H₂LiPd (I4₁/amd, tetragonal) by r2SCAN meta-GGA → cell volume V (16 atoms) 131.0 Å³
Cd₂ClI₂MgP (Pm, monoclinic) by MACE-MPA-0 (machine-learned potential) → cell volume V 242.6 Å³, number of formula units Z 1
GaO₃Sc (C2/m, monoclinic) by DFT (PBE) → cell volume V 242.6 Å³, number of formula units Z 4, volume per atom 12.13 Å³
RuSn2 (I4/mcm) by BEEF-vdW → cell volume V 243.9 Å³, number of formula units Z 4